Calculations on MnAl4 [Cm, #8] with r2SCAN yield a mean Bader charge (Mn) of -2.21 e and a mean Bader charge (Al) of 0.55 e.
Calculations on MnGeO [Pmn21, #31] with r2SCAN yield an energy of formation of -1.0 eV per atom.
With r2SCAN, we obtain for BaRh2GaP [I4mm, #107] an electrons per atom (filled shells, Ga 4p) of 2.3, a band centre from the Fermi level (filled shells, Ga 4p) of -2.68 eV, an electrons per atom (filled shells, P 3p) of 3.7 and a band centre from the Fermi level (filled shells, P 3p) of -4.35 eV.
With r²SCAN+rVV10, we obtain for C17H14CuN3S [P-1] a field gradient Vzz (Cu) of -5.88 ×10²¹ V/m², a field gradient's asymmetry (Cu) of 0.33, a quadrupole coupling size (Cu) of 31.3 MHz, a highest NQR line (Cu) of 15.9 MHz, a field gradient Vzz (S) of 21.2 ×10²¹ V/m² and a field gradient's asymmetry (S) of 0.12.
With PBEsol, we obtain for the Zr3In2Al (1 1 0) surface [P4/mmm, #123] (8.7-Å-thick slab) a work function of 3.9 eV.
Calculations on P-3m1 La2O3(01-11) on R-3m Sb2Te3(0001) with r²SCAN+rVV10 yield a work of separation of 0.36 J/m², a shortest distance across of 3.07 Å and an interface dipole of -0.30 eV.
Calculations on Sc2Co2Sn [Immm, #71] with r2SCAN yield a reflectance (450 nm) of 51 %, a reflectance (550 nm) of 51 %, a reflectance (633 nm) of 52 % and a reflectance (650 nm) of 53 %.
Calculations on CaAg2Sn [Pmmn, #59] with HSE06 yield a calculated band gap of 0.0 eV.